Simulation summary

Q: What does r²SCAN give for a trigonal Sc10Ge6C(0001) slab in P-31m, No. 162 (terminated by half a layer of Sc, with 3 Ge beneath)?
A: The outward displacement of the outermost Sc atoms relative to the slab centre is -0.14 Å.